Ge₂₄Se₅ (Imm2), temperature: 300 by r2SCAN (remark: without scattering by electrons; metallic, and in good metals electrons carry most of the heat; the lattice part leaves out scattering by electrons, so may be too high) -> mean lattice thermal conductivity with one isotope of each element at 300 K by the Boltzmann equation in r2SCAN 4.39 W/(m K)